Cr₅V₆Si (Immm, No. 71) by DFT (r2SCAN) -> unit cell volume 302.2 Å³, number of atoms in the cell 24, volume per atom 12.59 Å³
ordered Ta₀.₅Nb₀.₅As₀.₅P₀.₅ (Pmm2, No. 25) by DFT (r2SCAN) -> unit cell volume 133.2 Å³, number of atoms in the cell 8, volume per atom 16.65 Å³
Fe₂CeGeO₆ (C2/m, No. 12) by r2SCAN+U -> unit cell volume (20 atoms) 232.8 Å³
hexagonal La₂O₃ by HISS -> unit cell volume 81.42 Å³, number of formula units Z 1
AlRuMo₂ (P4mm, No. 99) by r2SCAN+D3(BJ)-ATM -> unit cell volume (4 atoms) 58.58 Å³
In₆As₅Sb (Pm, No. 6) by PET-MAD-S 1.6 (machine-learned potential) -> unit cell volume (12 atoms) 353.1 Å³
CsRbZrTe3 (Pbcm) by DFT (r2SCAN) -> unit cell volume 1064 Å³, number of formula units Z 4
Sn2SeTe (R-3m) by PET-OMat-S (machine-learned potential) -> unit cell volume (hexagonal axes) 362.3 Å³, number of formula units Z 3
TaLuO₄ (Cmc2₁, No. 36) by hybrid DFT (HSE06) -> unit cell volume (Z = 4) 314.2 Å³
In₉Cd₂Na₃ (Immm, No. 71) by r2SCAN+rVV10 -> unit cell volume 715.1 Å³, number of formula units Z 2, volume per atom 25.54 Å³
Fe₃TaB₂ (P6/mmm, No. 191) by DFT (r2SCAN) -> unit cell volume (6 atoms) 61.26 Å³, volume per atom 10.21 Å³
In₂Ir₂Sr (I4/mmm, No. 139) by DFT (r2SCAN) -> unit cell volume (Z = 2) 224.7 Å³, volume per atom 22.47 Å³
InAl₂YN₄ (P2/m, No. 10) by PET-MAD-S 1.6 (machine-learned potential) -> unit cell volume (8 atoms) 86.69 Å³
NiRu₂IrLa₂ (C2/m, No. 12) by DFT (PBEsol) -> unit cell volume (Z = 2) 212.6 Å³
AlPd (P2₁3, No. 198) by SevenNet-l3i5 (machine-learned potential) -> unit cell volume (8 atoms) 118.2 Å³, volume per atom 14.77 Å³
Ga₃InAs₄ (Pmm2, No. 25) by HISS -> unit cell volume 189.7 Å³, number of formula units Z 1
Al₃CuSc₂ (P3m1, No. 156) by MACE-MPA-0 (machine-learned potential) -> unit cell volume 106.9 Å³, number of atoms in the cell 6
Zr4TiMoN6 (Amm2) by PET-OMat-S (machine-learned potential) -> unit cell volume 271.7 Å³, number of formula units Z 2, volume per atom 11.32 Å³
V3Cr (R-3m) by DFT (r2SCAN) -> unit cell volume (hexagonal axes, Z = 3) 156.6 Å³
ordered Hg₀.₈Cd₀.₂Se₀.₄Te₀.₆ (Imm2, No. 44) by DFT (PBEsol) -> unit cell volume 640.8 Å³, number of atoms in the cell 20
CdTe (Pnma, No. 62) by SevenNet-0+D3(BJ) (machine-learned potential) (remark: doubtful: it relaxed to a cell whose proportions differ from the given one's by over 8%) -> unit cell volume (8 atoms) 256.0 Å³, volume per atom 32.01 Å³
Si₄C₃Ge (P-4m2, No. 115) by PET-OMat-S (machine-learned potential) -> unit cell volume 100.6 Å³, number of atoms in the cell 8
YSi₂ (I4/mmm, No. 139) by HSE03 -> unit cell volume (Z = 2) 130.5 Å³
CaZrF6 (P21/m) by DFT (r2SCAN) -> unit cell volume (16 atoms) 192.0 Å³
Ca2AlGeP (P21/m) by PET-OMAD-S (machine-learned potential) -> unit cell volume 231.5 Å³, number of formula units Z 2, volume per atom 23.15 Å³
ClO₂PF₆ (Cmm2, No. 35) by r2SCAN+rVV10 -> unit cell volume 253.0 Å³, number of formula units Z 2
GdTeI₆ (P1, No. 1) by DFT (r2SCAN) -> unit cell volume 746.7 Å³, number of atoms in the cell 16, volume per atom 46.67 Å³
Mg4InSbTe4 (C2221) by hybrid DFT (HSE06) -> unit cell volume 1367 Å³, number of formula units Z 4, volume per atom 34.18 Å³
CoCu2Al2 (R3m) by PET-OMat-S (machine-learned potential) -> unit cell volume (hexagonal axes) 195.6 Å³, number of formula units Z 3, volume per atom 13.04 Å³
PdKCsSe₂ (Imm2, No. 44) by MACE-MPA-0 (machine-learned potential) -> unit cell volume (Z = 2) 314.1 Å³
Pt₃Co₂Fe (Cm, No. 8) by DFT (PBEsol) -> unit cell volume 158.8 Å³, number of formula units Z 2, volume per atom 13.24 Å³
HeNiO₂ (R-3m, No. 166) by r2SCAN+rVV10 -> unit cell volume (hexagonal axes) 136.4 Å³, number of atoms in the cell 12